Computed values

compound, space group, functional, remark, total spin moment [μB per formula unit]
AcO₄Ta, P2/c, r²SCAN+rVV10, -, 0.00
Ce₂N₅TiZr, Cmc2₁, r2SCAN meta-GGA, -, 0.00
B₂C₂Ce, P4/mbm, DFT (PBE), other calculations of this phase find no net moment, 0.68
C₂SiTa₃, P6₃/mmc, r2SCAN meta-GGA, -, 0.00
USi2, I41/amd, HSEsol, in its own antiferromagnetic order, 0.00
Ba₃NiRh, R3m, r²SCAN+rVV10, -, 0.94
Cu₃MnO₅, C2/m, r2SCAN meta-GGA, -, 4.00
Mn₅Rh, P4/mmm, MS2, another spin order may be lower, 20.09
IrMnNdSi₂, P4/nmm, r2SCAN meta-GGA, 4f moments left out, 0.00
KS₄SiYb, P2₁, r²SCAN+D4, in its own antiferromagnetic order, 0.00
Mg₅SSe₃Te, Cm, HSE06+D3, -, 0.00
Hg₂O₄S, P2/c, r2SCAN meta-GGA, -, 0.00